amorphous W30Ni25P25Ta20 by DFT-r2SCAN (remark: a learned potential made the glass) => Kubo-Greenwood resistivity at 300 K 194 uOhm cm
non-crystalline Cu<sub>0.68</sub>N<sub>0.32</sub> by DFT-r2SCAN (remark: a learned potential made the glass) => Kubo-Greenwood resistivity at 300 K 424 uOhm cm
a-Nb<sub>0.78</sub>Ge<sub>0.22</sub> by DFT-r2SCAN (remark: a learned potential made the glass) => Kubo-Greenwood resistivity at 300 K 155 uOhm cm
a-Ni<sub>0.5</sub>Al<sub>0.29</sub>B<sub>0.12</sub>Si<sub>0.09</sub> by DFT-r2SCAN (remark: a learned potential made the glass; some cells are partly ordered) => Kubo-Greenwood resistivity at 300 K 174 uOhm cm